First-principles data

Within r2SCAN with the gap of HSE06, with independent particles, Sr5Ca4MgTe10 in P2/m, No. 10 is found to have a 248 nm k value of the film of 1.48 and an index of refraction of the film at 248 nm of 2.86.
Ba3LaO4 in C2/m, No. 12 was studied in r2SCAN, with independent particles, where its 248 nm k value of the film equals 0.35 and its index of refraction of the film at 248 nm equals 2.23.
Within r2SCAN with the gap of HSE06, with independent particles, In6TeO12 in R-3, No. 148 is found to have a 248 nm k value of the film of 0.34 and an index of refraction of the film at 248 nm of 2.22.